Computed values

With DFT-r2SCAN, we obtain for CaScGa (space group P4/nmm) an interband ε2 (3 eV) of 11 and an interband ε2 (5 eV) of 4.8. Calculations on ZnCaSrN2 (space group I4mm) with DFT-r2SCAN yield a shear modulus of 41.2 GPa, a Young's modulus of 105 GPa, a Poisson ratio of 0.28, a density of 4.18 g/cm³, a hydrostatic bulk modulus of 76.9 GPa and a universal anisotropy index of 1.0. With DFT-PBEsol, we obtain for WYN3 (space group Pm) a bulk modulus of 138 GPa. Calculations on SmRh(100) (Pm-3m)/TiP2S6(110) (Fdd2) with r2SCAN+rVV10 yield a shortest distance across of 2.38 Å and an interface dipole of -1.84 eV. With r2SCAN+U, we obtain for cubic BaFeO3 (space group Pm-3m) an interband ε2 (3 eV) of 8.2 and an interband ε2 (5 eV) of 0.46. With r2SCAN+rVV10, we obtain for Pu2H2IBr3 (space group P3m1) a mean Bader charge (Pu) of 1.80 e, a mean Bader charge (H) of -0.57 e, a mean Bader charge (I) of -0.54 e and a mean Bader charge (Br) of -0.64 e. Calculations on chlorspodiosite (Ca2PO4Cl) with DFT-r2SCAN yield an energy above hull of 0.0 meV/atom, a cohesive energy of 5.64 eV/atom and a density of 3.01 g/cm³. Calculations on Ga3Pt4Ba2Ge (space group P-4m2) with DFT-r2SCAN yield an energy of formation of -0.9 eV/atom. Calculations on conduction electrons in HgMgTe2 (space group P-4m2) with r2SCAN with spin–orbit coupling yield a Seebeck coefficient at 900 K (doping 1e+18 per cm³) of -374 μV/K, a Seebeck coefficient at 900 K (doping 1e+19 per cm³) of -206 μV/K and a Seebeck coefficient at 900 K (doping 1e+20 per cm³) of -120 μV/K. With DFT-r2SCAN, we obtain for InMgScCa (space group F-43m) an energy of formation of -0.3 eV/atom. With DFT-r2SCAN, we obtain for RuRhCuSi (space group F-43m) a mean Bader basin volume (Ru) of 15.0 Å³, a mean Bader basin volume (Rh) of 14.9 Å³, a mean Bader basin volume (Cu) of 9.5 Å³ and a mean Bader basin volume (Si) of 10.3 Å³. With DFT-PBEsol, we obtain for Mo3SnSe8 (space group R-3) a lowest optical phonon at the zone centre (negative if imaginary) of 46.37 cm⁻¹.